We ran HSE on Al3Co (space group P4/mmm) and found that its volume of the unit cell is 55.74 Å³ and its number of formula units Z is 1. When BaO8Sr3 (space group Immm) is calculated with GGA-PBEsol, the volume of the unit cell is 342.5 Å³ and the number of atoms in the cell is 24. We ran SevenNet-l3i5 (machine-learned potential) on O4SbTa (space group Pmn21) and found that its volume of the unit cell is 173.7 Å³, its number of atoms in the cell is 12 and its volume per atom is 14.47 Å³. We ran r²SCAN on LaMgO4Y (space group P212121) and found that its volume of the unit cell is 375.5 Å³ and its number of atoms in the cell is 28.